crystal  space group  case  method  result
ScTaN2  R3m  -  r²SCAN  E_above_hull 103 meV/atom; cohesive energy 7.15 eV/atom; density of states at the Fermi energy 0.004 per eV per atom; unrenormalised electronic heat capacity coefficient 0.04 mJ/(mol K²); density 9.68 g/cm3; spin-orbit-corrected formation energy per atom -1.758 eV/atom
Nd3Rh4Ge13  Pm-3n  -  r²SCAN  E_above_hull 96 meV/atom; density of states at the Fermi energy 0.28 per eV per atom; unrenormalised electronic heat capacity coefficient 13.4 mJ/(mol K²); density 7.96 g/cm3
Zn7In  Fm-3m  -  r²SCAN  E_above_hull 102 meV/atom; cohesive energy 1.49 eV/atom; density of states at the Fermi energy 0.31 per eV per atom; unrenormalised electronic heat capacity coefficient 5.92 mJ/(mol K²); density 7.51 g/cm3
MnCu₂Zn  Fm3̄m, No. 225  -  r²SCAN  E_above_hull 27 meV/atom; cohesive energy 3.20 eV/atom; density of states at the Fermi energy 0.40 per eV per atom; unrenormalised electronic heat capacity coefficient 3.80 mJ/(mol K²); density 8.05 g/cm3
Zr₂MoSi₆  C222, No. 21  (0 0 1) surface plane, 6.7 Å slab  PBEsol+DMFT  Sommerfeld coefficient γ 12.204 mJ/(mol K²)
LiSi₂B  P4₂/nmc, No. 137  -  r²SCAN  lattice vibrational entropy at 50 K 0.8 J/(mol K); lattice vibrational entropy at 100 K 8.4 J/(mol K); lattice vibrational entropy at 200 K 34.4 J/(mol K); lattice vibrational entropy at 298 K 60.4 J/(mol K); lattice vibrational entropy at 600 K 119.2 J/(mol K); lattice vibrational entropy at 1000 K 167.2 J/(mol K)
V₉Ir  C2/m, No. 12  -  PBEsol+DMFT  Sommerfeld coefficient γ 35.77 mJ/(mol K²)
ScAg₂Si₂  I4/mmm, No. 139  -  r²SCAN  E_above_hull 100 meV/atom; cohesive energy 4.07 eV/atom; density of states at the Fermi energy 0.24 per eV per atom; unrenormalised electronic heat capacity coefficient 2.80 mJ/(mol K²); density 6.04 g/cm3